Task: estimate the r2SCAN+rVV10 result for PaBiS4 (C2/m, no. 12).
Answer: unit cell volume 327.0 Å³ and number of formula units Z 2

Q: What does r2SCAN+rVV10 give for Mg4BAsSe4 (Cmc21)?
A: The unit cell volume (Z = 16) is 3042 Å³ and the volume per atom is 19.01 Å³.